We ran PBEsol on Mg3Ir2H7 [C2/m] and found that its total magnetic moment per formula unit is 0.00 μB.
We ran rVV10 on D022 VAl3 and found that its total magnetic moment per formula unit is 0.00 μB.
When ScFeCr2O6 [R3] is calculated with BLYP (remark: not the ground state), the total magnetic moment per formula unit is 10.77 μB.
We ran r²SCAN on Mn2PI [P3m1] and found that its total magnetic moment per formula unit is 0.01 μB.
We ran rSCAN on FeH3 [Pm-3m] (remark: other calculations of this phase find no net moment) and found that its total magnetic moment per formula unit is 0.74 μB.
When Sc2AgZn16 [R3m] is calculated with r²SCAN, the total magnetic moment per formula unit is 0.00 μB.
We ran r²SCAN on Li2CoO2 [P-3m1] and found that its total magnetic moment per formula unit is 0.00 μB.
When Tl2SrXeS2 [R-3m] is calculated with rev-vdW-DF2, the total magnetic moment per formula unit is 0.00 μB.
When cubic SrCrO3 is calculated with r2SCAN+rVV10, the total magnetic moment per formula unit is 0.00 μB.
We ran r²SCAN on K4Al14Sb9 [R3] and found that its total magnetic moment per formula unit is 0.00 μB.
When Pb2HfRuO6 [P4/mmm] is calculated with LDA, the total magnetic moment per formula unit is 0.30 μB.
When KAgF4 [C2/m] is calculated with r²SCAN, the total magnetic moment per formula unit is 0.00 μB.
When Rb2Ni3F8 [C2/m] is calculated with r2SCAN+U, the total magnetic moment per formula unit is 6.00 μB.
We ran r2SCAN+rVV10 on Tl4ICl3 [Pm] and found that its total magnetic moment per formula unit is 0.00 μB.
We ran BEEF-vdW on Ta4VCo5 [P4/mmm] (remark: doubtful) and found that its total magnetic moment per formula unit is 0.00 μB.
We ran r2SCAN+U on BaMnCl5 [Pmmm] and found that its total magnetic moment per formula unit is 0.00 μB.
When SrNiO2 [Fd-3m] is calculated with r2SCAN+U, the total magnetic moment per formula unit is 2.0 μB.
When ZrTi4Te4 [I4/m] is calculated with r²SCAN, the total magnetic moment per formula unit is 0.00 μB.
When Gd2MgGeO6 [P21/c] is calculated with r²SCAN, the total magnetic moment per formula unit is 0.00 μB.
We ran r2SCANh on Y2Fe14B [P42/mnm] and found that its total magnetic moment per formula unit is 35.24 μB.
We ran HSE06 on Mn3Co3Ni2 [Immm] (remark: doubtful: the cell isn't fully relaxed; another spin order may be lower) and found that its total magnetic moment per formula unit is 18.12 μB.
When BaSr2Be6Al3As9 [P63] is calculated with r²SCAN, the total magnetic moment per formula unit is 0.00 μB.
When CaY2C6 [I4/mmm] is calculated with r²SCAN, the total magnetic moment per formula unit is 0.00 μB.
We ran r²SCAN on YSc2Cu [Pnma] and found that its total magnetic moment per formula unit is 0.00 μB.